Calculated properties

Zr4Ti2WBi [No. 38] | DFT-HSE06 | cell volume per atom 20.7 Å³ per atom